Calculated properties

tetragonal thallium monosulfide [#140] by DFT (PBE) → E_form -0.21 eV/atom; vs experiment: formation enthalpy = -52.72 kJ/mol, or -0.2732 eV/atom (298 K)
HfMo3Mn8 [P3m1] by r2SCAN meta-GGA → E_form 0.03 eV/atom
Mg2TeS [#122] by HSEsol → E_form -1.27 eV/atom
Y3Ga2Si3 [#63] by r2SCAN meta-GGA → E_form -0.70 eV/atom
Rb3Nd2BiSe6 [#12] by r2SCAN+rVV10 → E_form -1.65 eV/atom
Y4.5In1.5WO12 [R-3], random alloy by r2SCAN meta-GGA → E_form -3.20 eV/atom
L12 LuPt3 [Pm-3m] by r2SCAN, corrected for spin-orbit coupling → E_form -1.08 eV/atom
ScZrTi2Bi2 [#107] by HSE06 hybrid DFT → E_form -0.45 eV/atom